First-principles data

Formula & Symmetry & Theory & per-atom electron population of the occupied Ga(4p) states & E_F-referenced center of mass of the occupied Ga 4p partial DOS [eV] \\
\hline
FeCo6Ga3 & P21/m & r2SCAN & 2.6 & -4.42 \\